TASK predicts that Cs2MoOF5 (No. 107) (remark: another spin order may be lower) has a total magnetic moment of 1.00 μB/formula unit.

DFT-HSE06 gives Fe2CoNi3 (No. 164) (remark: doubtful: the cells may be in different spin or electronic states, so their differences needn't come from the stated change; another spin order may be lower) a total magnetic moment of 10.17 μB/formula unit.

r2SCAN+rVV10 gives iron(III) chloride (No. 12) a total magnetic moment of 0.00 μB/formula unit.

DFT-r2SCAN gives Ca3SbP (No. 221) a total magnetic moment of 0.00 μB/formula unit.